DFT results

[r2SCAN with HSE06 band edges] CuZn3InS5 (P1), F on S's site, site 1a at 0.37 0.2 0.4, in the growth that favours it most (remark: further charges may be stable): formation energy E_f of the defect with charge +1 for a Fermi level at the top of the valence band = 0.17 eV, formation energy E_f of the defect with charge -1 for a Fermi level at the top of the valence band = 4.30 eV